Task: estimate the r2SCAN+rVV10 result for NbN(10-10) [P-6m2] grown on ZnTe(110) [F-43m] (remark: this method failed a lab check: work of separation).
Answer: work of separation 0.470 J/m2

Task: estimate the r2SCAN+rVV10 result for AcOCl(001) [P4/nmm] grown on InP(100) [F-43m].
Answer: work of separation 0.563 J/m2, shortest nearest-neighbor distance across the interface 2.88 angstrom and interface dipole barrier -0.0558 eV